{"formula": "BaGe3Rh", "sg": "I4mm, tetragonal", "xc": "PBEsol+DMFT", "electronic heat capacity coefficient [mJ/(mol K²)]": 4.345}
{"formula": "a-Zr0.76La0.24O1.88", "xc": "r²SCAN+rVV10", "remark": "a learned potential made the glass", "vibrational entropy at 300 K [k_B per atom]": 2.44, "zero point energy E_ZP [meV atom⁻¹]": 64.1}
{"formula": "AsBO5Pb", "sg": "P31, trigonal", "xc": "r2SCAN", "phonon contribution to the entropy (T = 50 K) [J/(mol K)]": 22.4, "phonon contribution to the entropy (T = 100 K) [J/(mol K)]": 56.8, "phonon contribution to the entropy (T = 200 K) [J/(mol K)]": 116.0, "phonon contribution to the entropy (T = 298 K) [J/(mol K)]": 164.0, "phonon contribution to the entropy (T = 600 K) [J/(mol K)]": 272.8, "phonon contribution to the entropy (T = 1000 K) [J/(mol K)]": 366.4}
{"formula": "Al2CuTi", "sg": "P4/mmm, tetragonal", "xc": "r2SCAN", "lowest zone-center optical phonon frequency (negative if imaginary) [cm-1]": 171.6, "coefficient of linear expansion at 300 K averaged over the three principal axes [ppm/°C]": 11.11, "thermodynamic Grüneisen parameter γ_th at 300 K": 1.632, "constant-pressure heat capacity (Cp) at 300 K [J/(mol K)]": 91.44, "entropy (298.15 K) [J/(mol K)]": 101.44}
{"formula": "CaO3", "sg": "Aea2", "xc": "r2SCAN", "phonon contribution to the entropy (T = 50 K) [J/(mol K)]": 4.8, "phonon contribution to the entropy (T = 100 K) [J/(mol K)]": 20.4, "phonon contribution to the entropy (T = 200 K) [J/(mol K)]": 54.4, "phonon contribution to the entropy (T = 298 K) [J/(mol K)]": 82.0, "phonon contribution to the entropy (T = 600 K) [J/(mol K)]": 141.6, "phonon contribution to the entropy (T = 1000 K) [J/(mol K)]": 189.6}
{"formula": "Ir2Ti", "sg": "Cmmm, orthorhombic", "xc": "PBEsol+DMFT", "electronic heat capacity coefficient [mJ/(mol K²)]": 4.341}
{"formula": "CoNi2", "sg": "P21/m", "xc": "r2SCAN", "formation energy relative to the convex hull [meV atom⁻¹]": 33, "cohesive energy E_c [eV atom⁻¹]": 4.66, "DOS(E_F) [per eV per atom]": 1.10, "γ_band [mJ/(mol K²)]": 7.80, "mass per unit volume [g/cc]": 9.23}
{"formula": "HfMoSb4", "sg": "Cm, monoclinic", "xc": "r2SCAN", "formation energy relative to the convex hull [meV atom⁻¹]": 0.0, "cohesive energy E_c [eV atom⁻¹]": 3.93, "DOS(E_F) [per eV per atom]": 0.07, "γ_band [mJ/(mol K²)]": 1.02, "mass per unit volume [g/cc]": 9.12, "ΔH_f (incl. SOC) [eV atom⁻¹]": -0.238}
{"formula": "AuGa3Y3", "sg": "C2/m, monoclinic", "xc": "r2SCAN", "formation energy relative to the convex hull [meV atom⁻¹]": 14, "cohesive energy E_c [eV atom⁻¹]": 4.29, "DOS(E_F) [per eV per atom]": 0.39, "γ_band [mJ/(mol K²)]": 6.44, "mass per unit volume [g/cc]": 7.10, "ΔH_f (incl. SOC) [eV atom⁻¹]": -0.830}
{"formula": "Sc5ZnIn3", "sg": "P63/mcm", "xc": "r2SCAN", "formation energy relative to the convex hull [meV atom⁻¹]": 9, "cohesive energy E_c [eV atom⁻¹]": 3.69, "DOS(E_F) [per eV per atom]": 0.78, "γ_band [mJ/(mol K²)]": 16.47, "mass per unit volume [g/cc]": 5.26}
{"formula": "FeScSi2", "sg": "Cmce, orthorhombic", "measured": "density 4.52 g/cm³ (X-ray density, X-ray diffraction)", "xc": "r2SCAN", "formation energy relative to the convex hull [meV atom⁻¹]": 32, "cohesive energy E_c [eV atom⁻¹]": 5.08, "DOS(E_F) [per eV per atom]": 0.40, "γ_band [mJ/(mol K²)]": 3.72, "mass per unit volume [g/cc]": 4.63}
{"formula": "zincblende indium(III) antimonide (InSb)", "case": "temperature: 800, phases: both", "xc": "r²SCAN+rVV10", "AIMD heat of fusion evaluated at 800 K [kJ/mol]": 52.6, "ΔV/V_s (solid → liquid, 800 K, AIMD) [%]": -11, "mass density ρ of the liquid phase at 800 K from first-principles MD [g/cc]": 6.31, "atomic diffusivity D_avg (melt, 800 K, AIMD) [10⁻⁵ cm²/s]": 2.6, "electronic density of states at the Fermi level of the liquid at 800 K from ab initio molecular dynamics [per eV and atom]": 0.46, "DFT-MD volume of the crystalline solid at 800 K [Å3/atom]": 34.95}
{"formula": "FeIrSb2Ti2", "sg": "R3m, rhombohedral", "xc": "r2SCAN", "formation energy relative to the convex hull [meV atom⁻¹]": 34, "cohesive energy E_c [eV atom⁻¹]": 5.00, "DOS(E_F) [per eV per atom]": 0.39, "γ_band [mJ/(mol K²)]": 5.58, "mass per unit volume [g/cc]": 8.76, "ΔH_f (incl. SOC) [eV atom⁻¹]": -0.616}
{"formula": "AlO16Rh3Sr8", "sg": "I-42m, tetragonal", "xc": "r2SCAN", "formation energy relative to the convex hull [meV atom⁻¹]": 0.0, "cohesive energy E_c [eV atom⁻¹]": 5.27, "DOS(E_F) [per eV per atom]": 0.38, "γ_band [mJ/(mol K²)]": 25.2, "mass per unit volume [g/cc]": 5.71}
{"formula": "Sr3Pt4Zn7", "sg": "C2/m", "xc": "r2SCAN", "formation energy relative to the convex hull [meV atom⁻¹]": 48, "cohesive energy E_c [eV atom⁻¹]": 3.36, "DOS(E_F) [per eV per atom]": 0.42, "γ_band [mJ/(mol K²)]": 14.0, "mass per unit volume [g/cc]": 9.10, "ΔH_f (incl. SOC) [eV atom⁻¹]": -0.591}
{"formula": "AlCoSi", "sg": "F-43m, cubic", "xc": "PBEsol+DMFT", "electronic heat capacity coefficient [mJ/(mol K²)]": 5.352}
{"formula": "GaNSc3", "sg": "Pm-3m, cubic", "xc": "r2SCAN", "phonon contribution to the entropy (T = 50 K) [J/(mol K)]": 6.5, "phonon contribution to the entropy (T = 100 K) [J/(mol K)]": 31.5, "phonon contribution to the entropy (T = 200 K) [J/(mol K)]": 83.5, "phonon contribution to the entropy (T = 298 K) [J/(mol K)]": 123.5, "phonon contribution to the entropy (T = 600 K) [J/(mol K)]": 203.5, "phonon contribution to the entropy (T = 1000 K) [J/(mol K)]": 265.5}
{"formula": "MgO12W4", "sg": "P1, triclinic", "xc": "r²SCAN+U", "phonon contribution to the entropy (T = 50 K) [J/(mol K)]": 19, "phonon contribution to the entropy (T = 100 K) [J/(mol K)]": 73, "phonon contribution to the entropy (T = 200 K) [J/(mol K)]": 201, "phonon contribution to the entropy (T = 298 K) [J/(mol K)]": 313, "phonon contribution to the entropy (T = 600 K) [J/(mol K)]": 563, "phonon contribution to the entropy (T = 1000 K) [J/(mol K)]": 767}
{"formula": "Ag2O4Pt", "sg": "C2/m, monoclinic", "xc": "r2SCAN", "formation energy relative to the convex hull [meV atom⁻¹]": 96, "cohesive energy E_c [eV atom⁻¹]": 3.53, "DOS(E_F) [per eV per atom]": 0.19, "γ_band [mJ/(mol K²)]": 3.15, "mass per unit volume [g/cc]": 8.74, "ΔH_f (incl. SOC) [eV atom⁻¹]": -0.293}
{"formula": "As3Sc2Ti", "sg": "I4/mmm, tetragonal", "xc": "r2SCAN", "formation energy relative to the convex hull [meV atom⁻¹]": 56, "cohesive energy E_c [eV atom⁻¹]": 4.92, "DOS(E_F) [per eV per atom]": 0.38, "γ_band [mJ/(mol K²)]": 5.34, "mass per unit volume [g/cc]": 5.19}
{"formula": "Hf2CrIr", "sg": "P4/mmm", "xc": "PBEsol+DMFT", "electronic heat capacity coefficient [mJ/(mol K²)]": 11.640}
{"formula": "Ti6PdPb", "sg": "Pm-3", "xc": "PET-OMAD-S (machine-learned potential)", "lowest zone-center optical phonon frequency (negative if imaginary) [cm-1]": 102.9, "coefficient of linear expansion at 300 K averaged over the three principal axes [ppm/°C]": 12.50, "thermodynamic Grüneisen parameter γ_th at 300 K": 1.944, "constant-pressure heat capacity (Cp) at 300 K [J/(mol K)]": 192.88, "entropy (298.15 K) [J/(mol K)]": 266.88}
{"formula": "Y2Cu3AuGa4", "sg": "P-4m2", "xc": "r2SCAN", "formation energy relative to the convex hull [meV atom⁻¹]": 30, "cohesive energy E_c [eV atom⁻¹]": 4.01, "DOS(E_F) [per eV per atom]": 0.43, "γ_band [mJ/(mol K²)]": 10.1, "mass per unit volume [g/cc]": 8.05, "ΔH_f (incl. SOC) [eV atom⁻¹]": -0.543}
{"formula": "Ba5Ca2Sr", "sg": "Cmcm, orthorhombic", "xc": "r2SCAN", "formation energy relative to the convex hull [meV atom⁻¹]": 63, "cohesive energy E_c [eV atom⁻¹]": 1.97, "DOS(E_F) [per eV per atom]": 0.92, "γ_band [mJ/(mol K²)]": 17.36, "mass per unit volume [g/cc]": 2.93}